Q: What does HSE06 give for Si incorporated on the Ga sublattice paired with a vacancy on the N sublattice in hexagonal GaN (remark: Si_Ga–v_N(+4) may not be converged)?
A: The trap level E_t − E_v (4+/2+) is 0.37 eV and the trap depth E_c − E_t (4+/2+) is 2.83 eV.

Task: estimate the HSE06 result for V on Zn's site in BaLa2ZnS5 (space group I4/mcm) (remark: further charges may be stable).
Answer: trap level E_t − E_v (2+/+) 0.31 eV, trap depth E_c − E_t (2+/+) 2.02 eV, trap level E_t − E_v (+/0) 1.51 eV and trap depth E_c − E_t (+/0) 0.82 eV

Q: What does r²SCAN give for Zn incorporated on the Al site in aluminum-nitrogen glass (50 at.% Al and 50 at.% N) (avg. over sites) (remark: the same calculation in HSE06 failed its lab check in oxides; a learned potential made the glass)?
A: The trap level E_t − E_v (0/-) is 0.27 eV.

Q: What does r2SCAN with HSE06 band edges give for H at an interstitial site in orthorhombic Y₂S₃ (space group Pnma, No. 62)?
A: The trap level E_t − E_v (+/-) is 1.23 eV and the trap depth E_c − E_t (+/-) is 0.23 eV.